{"formula": "Nb₂Se₅", "sg": "Pmma, No. 51", "xc": "GGA-PBEsol", "atomic volume [Å3/atom]": 25.6}
{"formula": "In₄PtNiSr₂", "sg": "Amm2, No. 38", "xc": "r²SCAN", "optical absorption per unit volume of a small spherical particle in water between 400 and 700 nm [μm²/μm³]": 18, "optical absorption per unit volume of a small spherical particle in water between 700 and 1350 nm [μm²/μm³]": 6.5}
{"formula": "Cs3Ga4Al5", "sg": "I-4m2", "xc": "r²SCAN", "aluminum 3p occupation number per atom": 2.2, "VBM-referenced center of mass of the occupied Al 3p partial DOS [eV]": -2.80}
{"formula": "CoLiB₄", "sg": "Cmmm, No. 65", "case": "spin-orbit: if heavy", "xc": "anisotropic Eliashberg theory in r²SCAN", "anisotropic Eliashberg Tc with the r2SCAN functional (incl. SOC correction, if any) [K]": 1.4}
{"formula": "GaFeMnCr", "sg": "I4̄m2, No. 119", "xc": "r²SCAN with spin–orbit coupling", "orbital moment of Fe for c-axis magnetisation [Bohr magnetons]": 0.046, "orbital contribution to the Fe magnetic moment with spins oriented along the a axis [Bohr magnetons]": 0.046}
{"formula": "HfPt2Se6", "sg": "C2/m", "xc": "r²SCAN+D3(BJ)", "formation enthalpy [eV atom⁻¹]": -0.77}
{"formula": "BC₂V₆", "sg": "R3̄, No. 148", "case": "+1% biaxial strain in the (0001) plane", "xc": "DFT-LDA", "DOS near EF (about ±0.2 eV) [states/eV per atom]": 0.891}
{"formula": "MgTeF₆", "sg": "R3̄, No. 148", "xc": "r²SCAN", "electron DOS mass mde [mₑ]": 2.0, "effective DOS Nc (T = 300 K) [per cm³]": 7.1e+19, "energy difference between the first and second conduction bands [eV]": 0.52, "effective mass of a hole (m*h) [mₑ]": 6.5, "hole DOS mass mdh [mₑ]": 18, "300 K effective density of valence-band states NV [per cm³]": 1.9e+21}